Q: What does r2SCAN+rVV10 give for CoPt2IrTe6 in P-1 (remark: the magnetic order is undecided)?
A: The total magnetic moment per formula unit is 1.39 μB.

Q: What does PBEsol give for Zr₂Ir₃AlGe in R3m?
A: The magnetic moment is 0.00 μB/formula unit.

Q: What does r2SCAN give for Hf₃NiC in Cmcm?
A: The magnetic moment is 0.00 μB/formula unit.

Q: What does r2SCAN give for ZrTiCr2Mn2 in Imm2?
A: The total spin moment per formula unit is 0.10 μB.

Task: estimate the r2SCAN+rVV10 result for AsIO6 in R-3.
Answer: net magnetic moment 0.00 μB per formula unit

Task: estimate the r2SCAN result for RbSbTeO6 in Imma.
Answer: magnetic moment per formula unit 0.00 μB

Q: What does r2SCAN+rVV10 give for Bi2Ta3S6 in P63/mcm?
A: The magnetic moment is 0.00 μB per formula unit.

Q: What does LDA give for In₂MnNi in P4/mmm (remark: another spin order may be lower)?
A: The total spin moment per formula unit is 3.33 μB.

Task: estimate the r2SCAN+U result for CsSrCo4O7 in R3.
Answer: net magnetic moment per formula unit 1.00 μB

Q: What does r2SCAN give for Co2Ni5Ga4Sb4 in R-3m?
A: The net moment is 0.00 μB/formula unit.

Q: What does r2SCAN+rVV10 give for AlBS₃ in Cc?
A: The total magnetic moment per formula unit is 0.00 μB.

Q: What does r2SCAN+rVV10 give for TiNb2S9 in P21/m?
A: The total spin moment is 0.00 μB/formula unit.